At the PBE+U level, Au6 Gd3 Si2 Sn3 (Pmmn) shows a net magnetic moment of 0.00 μB per formula unit.
At the OFR2 level, Ag1 Mn1 Si1 (P4/nmm) (remark: another spin order may be lower) shows a net magnetic moment of 2.13 μB per formula unit.
According to DFT-r2SCAN, Cs2 Nb1 O6 V1 (P2₁) has a net magnetic moment of 0.00 μB per formula unit.
According to MS-B86bl, Fe4Ni2InGa (P-4m2) (remark: another spin order may be lower) has a net magnetic moment of 10.21 μB per formula unit.